Cr4V2O13 (space group Fmmm) / PBE+U / unit-cell volume (Z = 4): 885.4 Å³
cubic ordered Ba$_{0.75}$Sr$_{0.25}$ (space group Pm$\bar{3}$m) / PBEsol / cell volume (4 atoms): 229.7 Å³ / volume per atom: 57.42 Å³
cubic Cs$_2$SnF$_6$ (space group Fm$\bar{3}$m) / r2SCAN+D3(BJ)-ATM / unit cell volume: 754.8 Å³ / number of formula units Z: 4 / volume per atom: 20.97 Å³
orthorhombic ordered Hf$_{0.75}$Zr$_{0.25}$N (space group Pmmm) / MACE-MPA-0 (machine-learned potential) / unit-cell volume: 94.41 Å³ / number of atoms in the cell: 8